Computed values

Compound & Space group & Functional & DOS(E$_F$) [per eV per atom] \\
\hline
Hf$_2$Cu$_2$Be$_{15}$ & R$\bar{3}$m & r2SCAN meta-GGA & 0.21 \\
ScNi4Si2 & P42/mnm & r2SCAN meta-GGA & 0.79 \\